According to r2SCAN, quasi-harmonic to first order, at constant pressure, with the electrons' part, if any, MgHf$_3$N$_4$ [Pm$\bar{3}$m, #221] has a heat capacity at constant pressure at 300 K by r2SCAN of 157.6 J/(mol K).
According to r2SCAN, quasi-harmonic to first order, at constant pressure, with the electrons' part, if any, AlSbO$_4$ [P2$_1$/c, #14] has a heat capacity at constant pressure at 300 K by r2SCAN of 103.2 J/(mol K).
At the r2SCAN, quasi-harmonic to first order, at constant pressure, with the electrons' part, if any level, BaSrLa$_4$Be$_2$O$_{10}$ [P2$_1$, #4] shows a heat capacity at constant pressure at 300 K by r2SCAN of 367 J/(mol K).
According to r2SCAN, quasi-harmonic to first order, at constant pressure, with the electrons' part, if any, ordered Mg$_{0.8}$Cd$_{0.2}$S [Cmc2$_1$, #36] has a heat capacity at constant pressure at 300 K by r2SCAN of 44.4 J/(mol K).
According to r2SCAN, quasi-harmonic to first order, at constant pressure, with the electrons' part, if any, wurtzite-derived MgGeN$_2$ has a heat capacity at constant pressure at 300 K by r2SCAN of 68.8 J/(mol K).
According to r2SCAN, quasi-harmonic to first order, at constant pressure, with the electrons' part, if any, orthorhombic Ba$_2$SiO$_4$ has a heat capacity at constant pressure at 300 K by r2SCAN of 136.5 J/(mol K). Measurements on it find a heat capacity of 134.9 J/(mol K) (298 K).
According to r2SCAN, quasi-harmonic to first order, at constant pressure, with the electrons' part, if any, YCoC [P4/mmm, #123] has a heat capacity at constant pressure at 300 K by r2SCAN of 61.5 J/(mol K).
According to r2SCAN, quasi-harmonic to first order, at constant pressure, with the electrons' part, if any, FeAl4N5 [I-4] has a heat capacity at constant pressure at 300 K by r2SCAN of 159 J/(mol K).